Calculated properties

AgInGeO4 (I-4) by DFT (r2SCAN) -> me* 0.30 m0
tetragonal AsCuGeZr (No. 129), p-type conduction by r2SCAN+SOC (remark: The undoped crystal's own electrons and holes change the coefficient by 10 μV/K or more up to 10²¹ per cm³ at 300 K, up to 10²¹ at 600 K and up to 10²¹ at 900 K, and the second set's often at heavier doping and lower temperature too. Those values, of which some even have their sign reversed, hang on the overlap, and on giving electrons and holes the same relaxation time. r2SCAN can close a real gap) -> Seebeck coefficient (1e+18 cm⁻³ doping, 300 K) -9 μV/K, Seebeck coefficient (1e+19 cm⁻³ doping, 300 K) -9 μV/K, Seebeck coefficient (1e+21 cm⁻³ doping, 300 K) -4 μV/K
tetragonal Ag4La5Ni (No. 123) by DFT (r2SCAN) -> spectral width of the hyperbolic regime 0.00 eV, absorptive part ε2 of the interband dielectric function averaged from 800 to 2500 nm 22
tetragonal CaCu2LaO5 (No. 123) by DFT (r2SCAN) -> bulk modulus K 147 GPa
orthorhombic AlMnTa(101) surface (No. 74) by DFT (r2SCAN) -> surface energy σ 2.3 J m⁻²
trigonal Co2FeTi3 (No. 164) by DFT (r2SCAN) (remark: metallic, and in good metals electrons carry most of the heat) -> K/G 1.69, longitudinal sound velocity vL 6.41 km s⁻¹, S-wave velocity VS 3.69 km s⁻¹, Debye sound velocity vD 4.10 km s⁻¹, TD 515 K, minimum phonon thermal conductivity 1.4 W/(m K)
rhombohedral Br8CdIn3Na3 (No. 166) by r2SCAN+rVV10 -> mh (∥ ab) 3.0 m0, hole mass parallel to the c-axis 0.35 m0
Al2O3 with a crystalline Tc overlayer, interfacial oxygen 4.5 nm⁻² by r2SCAN with HSE06 band edges (remark: a learned potential made the glass; doubtful) -> barrier height ΦBp 3.672 eV
Ca2Zn5Ge3 (Ibam) by DFT (r2SCAN) -> reflectance at 450 nm 55 %, reflectance at 550 nm 53 %, reflectance at 633 nm 52 %, reflectance at 650 nm 52 %
Pb(111) bonded to ZrSiO4(101) (zircon structure) by r2SCAN+rVV10 (remark: this method failed a lab check: a work of adhesion's change between two substrates) -> work of interfacial separation per unit area 0.64 J m⁻², adhesion work (no more than twice the surface energy of the metal) 0.64 J m⁻², wetting angle 69 degrees
monoclinic Au3NbSSe2Te (No. 8) by DFT (LDA) -> average volume per atom 26 Å³ per atom
orthorhombic Mn3RuTi4 (No. 47) by DFT (r2SCAN) -> modulus of rigidity 74.5 GPa, E 182 GPa, Poisson's ratio 0.22, density 6.79 g cm⁻³, incompressibility K 109 GPa, Ranganathan–Ostoja-Starzewski anisotropy index 0.17